r2SCAN predicts that Y2Zn2Te (#187) has a cell volume (Z = 1) of 121.9 Å³. LDA predicts that SnCdO2 (#8) has a volume of the unit cell of 244.9 Å³ and a number of formula units Z of 4.